Simulation summary

We ran r²SCAN, harmonic, at constant volume on Ca2PdGe3 in P6/mmm and found that its harmonic heat capacity at 298 K by r2SCAN is 142.2 J/(mol K).